According to r²SCAN+rVV10, P63/mmc V2AlC(0001) on Fm-3m Ar(100) (remark: this method failed a lab check: work of separation) has a W_sep of 0.12 J/m2. At the r²SCAN+rVV10 level, Fm-3m NaCl(110) on C2/m Ga2O3(100) shows a W_sep of 0.513 J/m2, a shortest interatomic distance across the interface of 2.48 Å and an interface dipole of -0.713 eV. At the r²SCAN+rVV10 level, tetragonal Ga2AsP (100) [zincblende (110)] with a monoclinic TaAs2 (20-1) overlayer (remark: this method failed a lab check: work of separation) shows a W_sep of 0.93 J/m2. At the r²SCAN+rVV10 level, tetragonal AgAlS2 (101) with a cubic AgBr (100) overlayer shows a W_sep of 0.63 J/m2, a shortest interatomic distance across the interface of 2.41 Å and an interface dipole of -1.03 eV. According to r²SCAN+rVV10, tetragonal Ca4Sb2O (001) with a cubic ScPtSb (110) overlayer, lattice match 2 has a W_sep of 0.968 J/m2, a shortest interatomic distance across the interface of 2.83 Å and an interface dipole of 0.982 eV. According to r²SCAN+rVV10, cubic CdF2 (110) with a cubic FeCo (110) overlayer (remark: this method failed a lab check: work of separation) has a W_sep of 1.66 J/m2. At the r²SCAN+rVV10 level, P63/mmc Cd(0001) on P63/mmc Pr(0001) shows a W_sep of 1.66 J/m2, a shortest interatomic distance across the interface of 3.08 Å and a contact potential difference (CPD) of 0.471 eV. At the r²SCAN+rVV10 level, orthorhombic KNbO3 (010) with a cubic ScPdSb (110) overlayer shows a W_sep of 1.53 J/m2, a shortest interatomic distance across the interface of 1.96 Å and an interface dipole of 0.11 eV. At the r²SCAN+rVV10 level, hexagonal LiPd (0001) with a tetragonal TaO2 (100) overlayer shows a W_sep of 1.75 J/m2 and a shortest interatomic distance across the interface of 1.84 Å. At the r²SCAN+rVV10 level, hexagonal WSe2 (0001) with a monoclinic SrAl4O7 (110) overlayer shows a W_sep of 0.376 J/m2, a shortest interatomic distance across the interface of 2.75 Å and an interface dipole of 0.331 eV. According to r²SCAN+rVV10, zircon-type NbBO4 (110) with a kagome CoSn (0001) overlayer (remark: this method failed a lab check: work of separation) has a W_sep of 1.75 J/m2. According to r²SCAN+rVV10, hexagonal WSe2 (0001) with a rhombohedral CrBr3 (0001) overlayer has a W_sep of 0.247 J/m2, a shortest interatomic distance across the interface of 3.62 Å and an interface dipole of 0.241 eV.